Simulation summary

Q: What does r2SCAN+rVV10 give for a GaSe(0001) (P6₃/mmc)/Na₂O(111) junction?
A: The work of separation is 0.29 J/m², the shortest distance across is 3.34 Å and the interface dipole is 0.94 eV.

Task: estimate the r2SCAN+SOC result for a neutral germanium vacancy (5-fold site) in tetragonal Sr₂Mg₄SnGe₃ [P4̄m2] (30-atom cell, μ_i = μ_i(pure element)).
Answer: formation energy 2.26 eV

Q: What does MACE-MPA-0 (machine-learned potential) give for rhombohedral AgYSSe [R3m] (in the NaYSSe lattice)?
A: The lowest optical phonon at the zone centre (negative if imaginary) is 21.45 cm⁻¹.

Q: What does HSE06+SOC give for hole-type charge carriers in monoclinic CaCuScTe₃ [P2₁/m]?
A: The highest power factor over relaxation time (300 K) is 5.7 ×10¹⁰ W/(m K² s), the highest power factor over relaxation time (600 K) is 16 ×10¹⁰ W/(m K² s) and the highest power factor over relaxation time (900 K) is 25 ×10¹⁰ W/(m K² s).

Task: estimate the HSE06@PBE result for Zn4S2SeTe [P3m1] (-2% uniaxial strain along [0001]).
Answer: calculated band gap 1.24 eV

Task: estimate the r2SCAN meta-GGA result for orthorhombic Y₃Pt₂Ga₉(011) [Immm] (outermost layer Ga, subsurface Ga and Y).
Answer: work function 4.34 eV

Task: estimate the r2SCAN+rVV10 with HSE06 band edges result for W(110)/MgTiO₃(0001) (ilmenite type).
Answer: electron barrier 0.50 eV

Q: What does r2SCAN+rVV10 give for rhombohedral LaY₂P [R3̄m]?
A: The interband ε2 (0.5 eV) is 56, the interband ε2 (0.75 eV) is 40, the interband ε2 (1 eV) is 31, the interband ε2 (1.25 eV) is 20, the interband ε2 (1.5 eV) is 16 and the interband ε2 (2 eV) is 9.2.

Task: estimate the r2SCAN meta-GGA result for orthorhombic Ni₂ZnHgGa₂ [Pmmm] (1/1 SL).
Answer: volume 16.0 Å³/atom

Task: estimate the r2SCAN+rVV10 result for a GdTaO₄(111̄)/Sr₄As₂O(001) junction.
Answer: work of separation 0.71 J/m², shortest distance across 2.36 Å and interface dipole 0.50 eV

Task: estimate the r2SCAN meta-GGA result for tetragonal Zr₂Cu₂In [P4₂/mnm].
Answer: electrons per atom (filled shells, In 5p) 2.6 and band centre from the Fermi level (filled shells, In 5p) -2.68 eV

Q: What does dielectric-dependent PBE0 give for the Si–a-Ti₀.₈Ca₀.₂O₁.₈ interface (remark: a learned potential made the glass; this method failed its lab check)?
A: The calculated insulator gap is 4.924 eV.